DFT results

Crystal; Symmetry; Method; Result
Ge2 Ir3 Mg2; R3̄m; r2SCAN meta-GGA; "C11 282 GPa; C12 164 GPa; C13 85.8 GPa; C33 198 GPa; C44 67.4 GPa; C14 31.4 GPa"
Ag1 Ba1 S1 Se2 Y1; Cmcm; r2SCAN+rVV10; "C11 105 GPa; C12 35.6 GPa; C13 29.9 GPa; C22 80.4 GPa; C23 34.4 GPa; C33 110 GPa"
Ca(N3)2; Fddd; r2SCAN meta-GGA; "C44 19.7 GPa; C55 17.5 GPa; C66 45.0 GPa"
Y2IrPdSi4; Amm2; r2SCAN meta-GGA; "C11 197 GPa; C12 79.1 GPa; C13 125 GPa; C22 182 GPa; C23 105 GPa; C33 216 GPa"